First-principles data

RhMnV6 [Amm2] / r2SCAN / ΔE_hull 49 meV/atom / cohesive energy (E_coh) 4.79 eV/atom / density of states at the Fermi energy 0.56 per eV per atom / band value of the electronic specific heat coefficient 10.64 mJ/(mol K²) / crystallographic density D_x 7.45 g/cm^3
Na3PuTi2S6 [C2/m] / r2SCAN / ΔE_hull 30 meV/atom / cohesive energy (E_coh) 4.48 eV/atom / density of states at the Fermi energy 0.20 per eV per atom / band value of the electronic specific heat coefficient 5.5 mJ/(mol K²) / crystallographic density D_x 4.11 g/cm^3 / formation energy per atom including spin-orbit coupling -1.682 eV/atom
ZnCo2La5 [I4/mcm] / r2SCAN / ΔE_hull 77 meV/atom / cohesive energy (E_coh) 3.88 eV/atom / density of states at the Fermi energy 0.83 per eV per atom / band value of the electronic specific heat coefficient 15.76 mJ/(mol K²) / crystallographic density D_x 6.75 g/cm^3
MnGeSe3 [R-3] / r²SCAN+rVV10 / heat capacity at 50 K and constant volume 45.5 J/(mol K) / heat capacity at 100 K and constant volume 85.0 J/(mol K) / heat capacity at 200 K and constant volume 111.5 J/(mol K) / heat capacity at 298 K and constant volume 118.5 J/(mol K) / heat capacity at 600 K and constant volume 123.0 J/(mol K) / heat capacity at 1000 K and constant volume 124.0 J/(mol K)
Ce3AlC [Pm-3m] / r2SCAN / vib. entropy (50 K) 30.0 J/(mol K) / vib. entropy (100 K) 78.0 J/(mol K) / vib. entropy (200 K) 147.0 J/(mol K) / vib. entropy (298 K) 193.0 J/(mol K) / vib. entropy (600 K) 277.5 J/(mol K) / vib. entropy (1000 K) 340.5 J/(mol K)
Ti4RuAu [P4/mmm] / PBEsol+DMFT / γ_el 8.730 mJ/(mol K²)
Co2GdB2C [I4/mmm] / r2SCAN / ΔE_hull 41 meV/atom / cohesive energy (E_coh) 5.96 eV/atom / density of states at the Fermi energy 0.37 per eV per atom / band value of the electronic specific heat coefficient 5.22 mJ/(mol K²) / crystallographic density D_x 7.85 g/cm^3
Y7GdO12 [I212121] / r2SCAN / heat capacity at 50 K and constant volume 50 J/(mol K) / heat capacity at 100 K and constant volume 160 J/(mol K) / heat capacity at 200 K and constant volume 328 J/(mol K) / heat capacity at 298 K and constant volume 404 J/(mol K) / heat capacity at 600 K and constant volume 472 J/(mol K) / heat capacity at 1000 K and constant volume 488 J/(mol K)
WNbTa [Fmm2] / r2SCAN / ΔE_hull 45 meV/atom / cohesive energy (E_coh) 7.48 eV/atom / density of states at the Fermi energy 0.93 per eV per atom / band value of the electronic specific heat coefficient 6.60 mJ/(mol K²) / crystallographic density D_x 14.73 g/cm^3 / formation energy per atom including spin-orbit coupling -0.023 eV/atom
La3P2O [Pnma] / r2SCAN / ΔE_hull 53 meV/atom / cohesive energy (E_coh) 5.76 eV/atom / density of states at the Fermi energy 0.76 per eV per atom / band value of the electronic specific heat coefficient 10.74 mJ/(mol K²) / crystallographic density D_x 5.48 g/cm^3
Pt2Zr3Sc [Pmc21] / r2SCAN / ΔE_hull 0.0 meV/atom / cohesive energy (E_coh) 6.32 eV/atom / density of states at the Fermi energy 0.48 per eV per atom / band value of the electronic specific heat coefficient 6.78 mJ/(mol K²) / crystallographic density D_x 9.44 g/cm^3 / formation energy per atom including spin-orbit coupling -0.911 eV/atom
Ge32Se25Te24S19 glass / r²SCAN+rVV10 (remark: a learned potential made the glass) / phonon entropy S_ph (T = 300 K) 4.77 k_B per atom / ZPE 29.5 meV/atom
As50Te40Se10 glass / r²SCAN+rVV10 (remark: a learned potential made the glass) / phonon entropy S_ph (T = 300 K) 5.36 k_B per atom / ZPE 22.7 meV/atom
Ca3Ag7Zn4 [C2/m] / r2SCAN / ΔE_hull 16 meV/atom / cohesive energy (E_coh) 2.53 eV/atom / density of states at the Fermi energy 0.40 per eV per atom / band value of the electronic specific heat coefficient 13.0 mJ/(mol K²) / crystallographic density D_x 6.74 g/cm^3
IrFeSc [Imma] / r2SCAN / ΔE_hull 76 meV/atom / cohesive energy (E_coh) 5.94 eV/atom / density of states at the Fermi energy 0.54 per eV per atom / band value of the electronic specific heat coefficient 3.84 mJ/(mol K²) / crystallographic density D_x 10.36 g/cm^3 / formation energy per atom including spin-orbit coupling -0.675 eV/atom
glassy W76Ni24 / r2SCAN (remark: a learned potential made the glass; some cells are partly ordered) / DOS at E_F 0.74 per eV per atom / γ_bare 2.0 ×10⁻⁴ k_B/K per atom
GaZnTi [P-6m2] / PBEsol+DMFT / γ_el 3.534 mJ/(mol K²)
BiMgIrO6 [P-31c] / r2SCAN / vib. entropy (50 K) 14.4 J/(mol K) / vib. entropy (100 K) 44.1 J/(mol K) / vib. entropy (200 K) 112.5 J/(mol K) / vib. entropy (298 K) 174.6 J/(mol K) / vib. entropy (600 K) 309.6 J/(mol K) / vib. entropy (1000 K) 419.4 J/(mol K)
Ru2CaGe2 [Fddd] / r2SCAN / ΔE_hull 37 meV/atom / cohesive energy (E_coh) 5.01 eV/atom / density of states at the Fermi energy 0.20 per eV per atom / band value of the electronic specific heat coefficient 2.40 mJ/(mol K²) / crystallographic density D_x 6.61 g/cm^3
La2Pd9Sn4 [P-3m1] / r2SCAN / ΔE_hull 98 meV/atom / cohesive energy (E_coh) 4.50 eV/atom / density of states at the Fermi energy 0.51 per eV per atom / band value of the electronic specific heat coefficient 18.0 mJ/(mol K²) / crystallographic density D_x 9.47 g/cm^3 / formation energy per atom including spin-orbit coupling -0.642 eV/atom
RuCo2Si2 [R3m] / PBEsol+DMFT / γ_el 20.530 mJ/(mol K²)
Sn2NiLa [Cmcm] / PBEsol+DMFT / γ_el 5.148 mJ/(mol K²)
AuIr2Y3 [P4/mmm] / r2SCAN / ΔE_hull 4 meV/atom / cohesive energy (E_coh) 5.90 eV/atom / density of states at the Fermi energy 0.42 per eV per atom / band value of the electronic specific heat coefficient 5.88 mJ/(mol K²) / crystallographic density D_x 11.19 g/cm^3 / formation energy per atom including spin-orbit coupling -0.883 eV/atom
Ga3Zn2Mg3 [Cmcm] / r2SCAN / ΔE_hull 38 meV/atom / cohesive energy (E_coh) 2.20 eV/atom / density of states at the Fermi energy 0.29 per eV per atom / band value of the electronic specific heat coefficient 5.44 mJ/(mol K²) / crystallographic density D_x 4.73 g/cm^3
BaC2 [C2/c] / r2SCAN / heat capacity at 50 K and constant volume 22.8 J/(mol K) / heat capacity at 100 K and constant volume 44.1 J/(mol K) / heat capacity at 200 K and constant volume 59.1 J/(mol K) / heat capacity at 298 K and constant volume 63.0 J/(mol K) / heat capacity at 600 K and constant volume 67.5 J/(mol K) / heat capacity at 1000 K and constant volume 70.8 J/(mol K); vs lab value: BaC2 (I4/mmm): heat capacity = 63.9 J/(mol K) (298.15 K)
CuO2Br, (11-20) slab, thickness ≈ 9 Å, indices referred to the ordered cell, Ni substituted for the outermost Cu / PBEsol+DMFT / γ_el 23.432 mJ/(mol K²)
PdRh2Zr3 [Cmmm] / r2SCAN / ΔE_hull 86 meV/atom / cohesive energy (E_coh) 6.06 eV/atom / density of states at the Fermi energy 0.96 per eV per atom / band value of the electronic specific heat coefficient 13.56 mJ/(mol K²) / crystallographic density D_x 9.03 g/cm^3
Nb3Te2 [Fmmm] / PBEsol+DMFT / γ_el 6.015 mJ/(mol K²)
Ga4Ti2Lu [I4/mmm] / r2SCAN / ΔE_hull 0.0 meV/atom / cohesive energy (E_coh) 4.16 eV/atom / density of states at the Fermi energy 0.49 per eV per atom / band value of the electronic specific heat coefficient 8.05 mJ/(mol K²) / crystallographic density D_x 7.56 g/cm^3
Ta2Ni3Ge [P63/mmc] / r2SCAN / ΔE_hull 27 meV/atom / cohesive energy (E_coh) 5.99 eV/atom / density of states at the Fermi energy 0.51 per eV per atom / band value of the electronic specific heat coefficient 7.26 mJ/(mol K²) / crystallographic density D_x 12.8 g/cm^3 / formation energy per atom including spin-orbit coupling -0.366 eV/atom
eta-Zn3Ti3O / r2SCAN / heat capacity at 50 K and constant volume 27.3 J/(mol K) / heat capacity at 100 K and constant volume 84.0 J/(mol K) / heat capacity at 200 K and constant volume 137.2 J/(mol K) / heat capacity at 298 K and constant volume 155.4 J/(mol K) / heat capacity at 600 K and constant volume 169.4 J/(mol K) / heat capacity at 1000 K and constant volume 172.9 J/(mol K)
Bi2PdMg6 [P-62m] / r2SCAN / ΔE_hull 32 meV/atom / cohesive energy (E_coh) 2.44 eV/atom / density of states at the Fermi energy 0.44 per eV per atom / band value of the electronic specific heat coefficient 9.36 mJ/(mol K²) / crystallographic density D_x 5.37 g/cm^3 / formation energy per atom including spin-orbit coupling -0.325 eV/atom